Simulation summary

## Fe4 Mo1 [Fmmm, #69]
r²SCAN+rVV10 results
remark: another spin order may be lower
magnetic moment: 9.26 μB/formula unit

## Al1 B3 Co10 [Fm-3m, #225]
DFT-r2SCAN results
total spin moment per formula unit: 12.61 μB

## H4 K2 Pt1 [P4/mmm, #123]
PBE0 results
net magnetic moment: 0.00 μB/formula unit

## Cd1 Ge2 Mn3 [P6/mmm, #191]
DFT (LDA) results
remark: another spin order may be lower
net moment: 5.41 μB/formula unit

## CdICl [P3m1]
r²SCAN+rVV10 results
magnetic moment: 0.00 μB per formula unit

## Al13 Ce3 Fe2 [P-4m2, #115]
DFT-r2SCAN results
remark: the magnetic order is undecided
magnetic moment: 0.83 μB/formula unit

## Ca1 Gd2 S6 Th1 [Pmn2_1, #31]
DFT-r2SCAN results
remark: the magnetic order is undecided
magnetic moment: 0.00 μB per formula unit

## Pb2 U1 [Cmmm, #65]
DFT-r2SCAN results
remark: another spin order may be lower
magnetic moment per formula unit: 2.95 μB

## LaBiAs [P4/nmm]
DFT-r2SCAN results
total spin moment: 0.00 μB/formula unit

## Co2 Tc5 [R-3m, #166]
DFT-r2SCAN results
total magnetic moment: 5.38 μB/formula unit

## Cd1 Cu2 Pb1 Se1 Te3 [Cm, #8]
r²SCAN+rVV10 results
magnetic moment per formula unit: 0.00 μB

## Si3As4 [P-43m]
DFT-r2SCAN results
magnetic moment: 0.00 μB/formula unit

## Pt3Al [Pm-3m]
DFT-r2SCAN results
magnetic moment per formula unit: 0.00 μB

## Ge3 Se3 Y5 Zr1 [Cm, #8]
DFT-r2SCAN results
net moment: 0.00 μB/formula unit

## Ag6 Ca2 Zn11 [R-3m, #166]
DFT-r2SCAN results
net magnetic moment: 0.00 μB/formula unit

## natrochalcite-type NaNi2H3S2O10
r²SCAN+U results
remark: the magnetic order is undecided
magnetic moment: 4.00 μB per formula unit

## Lu1 Rh4 Zn3 [Cmmm, #65]
DFT-PBE results
total magnetic moment: 0.00 μB/formula unit

## Ge2 N6 Sr5 [C2/c, #15]
DFT-r2SCAN results
total spin moment: 0.00 μB per formula unit

## B1 Mo3 [P-4m2, #115]
DFT-r2SCAN results
magnetic moment: 0.00 μB per formula unit

## Bi2 Mg2 Sr1 [P-3m1, #164]
DFT-r2SCAN results
magnetic moment: 0.00 μB/formula unit

## CaAlO(BO3) [Ccc2]
DFT-r2SCAN results
net magnetic moment per f.u.: 0.00 μB

## Al5 Hf1 Mn2 [I4/mmm, #139]
DFT-r2SCAN results
magnetic moment per formula unit: 5.63 μB

## Co1 Fe2 Mn5 Pd1 [Cm, #8]
DFT-PBEsol results
remark: doubtful
magnetic moment per formula unit: 0.04 μB

## Co5 Cr1 [P-62m, #189]
DFT-r2SCAN results
remark: doubtful; another spin order may be lower
total magnetic moment: 4.65 μB/formula unit